DFT results

Mg1 O6 Sc1 Ti2 [R3, no. 146]; r²SCAN+rVV10 (remark: the magnetic order is undecided); net moment per formula unit: 1.0 μB
Br2 Na5 P1 S4 [Amm2, no. 38]; DFT (PBEsol); net moment per formula unit: 0.00 μB
TmN [Fm-3m]; r²SCAN+rVV10 (remark: 4f moments left out); total magnetic moment: 0.00 μB/formula unit
Ba3 Na1 O6 Sb1 [R3̄c, no. 167]; HSE06 hybrid DFT; net magnetic moment per f.u.: 0.00 μB
S1 Si1 Te1 [P2₁/c, no. 14]; HSE06+D3; total spin moment: 0.00 μB/formula unit
Ba1 Cr1 F6 [R3̄m, no. 166]; r²SCAN+SOC; magnetic moment per formula unit: 2.0 μB
LiHgZn7GaSe2S8 [P21]; r²SCAN+rVV10; net magnetic moment: 0.00 μB/formula unit
Ca2 Ge3 Mn5 [I4/mmm, no. 139]; r2SCAN meta-GGA (remark: the magnetic order is undecided); magnetic moment per formula unit: 2.7 μB